Calculations on SrPt4Sn12 (space group Im-3) with r²SCAN yield a mean atomic volume of 25.1 Å3/atom.
Calculations on SrRhNiBiSb (space group P4/nmm, no. 129) (+2.25% shear strain between [100] and [001]) with MACE-MPA-0 (machine-learned potential) yield a ΔE vs. the undeformed cell of 0.751 meV per atom and a shearing stress of 0.508 GPa.
Calculations on Bi-site Pb in eulytite-type Bi4Ge3O12 (in the growth that favours it most) with r2SCAN with HSE06 band edges yield a defect formation energy ΔHD,q (q = +1, EF = EV) of 0.25 eV, a defect formation energy ΔHD,q (q = 0, EF = EV) of 1.14 eV and a defect formation energy ΔHD,q (q = -1, EF = EV) of 2.51 eV.
With r²SCAN, we obtain for Ti3Au2Ga3 (space group Immm, no. 71) an interband ε2 averaged over 800–2500 nm of 41.
Calculations on Cs2LiAg3F6 (space group C2, no. 5) (on the lattice of Cs2Na3LiF6) with r²SCAN yield a mean nearest-neighbor separation of 2.188 Å and an avg. NN distance at the Ag site (5 neighbors) of 2.336 Å.
Calculations on Fe5Pd (space group Cmmm, no. 65) with r²SCAN yield an ε2^inter(3 eV) of 14 and an ε2^inter(5 eV) of 5.8.
With r2SCAN with HSE06 band edges, we obtain for N on S's site in rock-salt MgS (space group Fm-3m) a zero-phonon energy for electron capture at a centre of charge 0 of 2.95 eV, a relaxation energy for electron capture in charge state 0 of 1.12 eV, a mean energy of the phonons coupled to electron capture by a center of charge 0 of 34 meV, a Huang–Rhys factor (lower bound) for electron capture in the 0 charge state of 32.5, a configuration-coordinate crossing-point barrier for electron capture by the 0 charge state of 0.75 eV and an emission peak energy for radiative electron capture in charge state 0 of 1.84 eV.
Calculations on Y2Mg3Pd2 (space group C2/m, no. 12) with r²SCAN yield a Re εr at 633 nm wavelength of -10 and an imaginary permittivity ε″ at 633 nm of 11.
With r2SCAN+rVV10, we obtain for monoclinic Ca3V2O8(100) deposited on orthorhombic LiC(011) an ideal work of separation (W_sep) of 0.756 J/m^2, a shortest distance across the interface of 1.88 Å and a dipole potential step across the interface of 0.235 eV.
With r²SCAN, we obtain for Sc4MgZn5 (space group P4/mmm, no. 123) an elastic stiffness C11 of 110 GPa, an elastic stiffness C12 of 58.2 GPa, an elastic stiffness C13 of 59.1 GPa, an elastic stiffness C33 of 110 GPa, an elastic stiffness C44 of 66.9 GPa and an elastic stiffness C66 of 70.6 GPa.
With r²SCAN, we obtain for Sr2MgPt3Ge4 (space group P-4m2, no. 115) a Sr 4d projected DOS at the Fermi level (states/eV per Sr atom) of 0.38, a Pt 5d projected DOS at the Fermi level (states/eV per Pt atom) of 0.33, a Ge 4s projected DOS at the Fermi level (states/eV per Ge atom) of 0.055 and a Ge 4p projected DOS at the Fermi level (states/eV per Ge atom) of 0.51.
Calculations on Sr3TiTaO7 (space group Imm2, no. 44) with r²SCAN yield a magnetic transition temperature (MFA) of 383 K and a paramagnetic Curie temperature θp of 380 K.
Calculations on Fm-3m Pt(110) on Cmc21 HfGeTe4(010) with r2SCAN+rVV10 (remark: this method failed a lab check: work of separation) yield an ideal work of separation (W_sep) of 1.86 J/m^2.
With PBEsol, we obtain for YIn2GaN4 (space group Pmm2, no. 25) a wavenumber of the lowest-lying optical phonon at the Brillouin zone centre (negative if imaginary) of 91.24 1/cm.
With PET-OMat-S (machine-learned potential), we obtain for SbInF6 (space group R-3) (on the lattice of SbRhF6) (remark: without LO-TO splitting) an ω_max(Γ) of 517 1/cm.
Calculations on Nb2PS (space group Imm2, no. 44) with r²SCAN yield a relative mass increase Δm/m0 for the first Al uptake step of 2.2 %.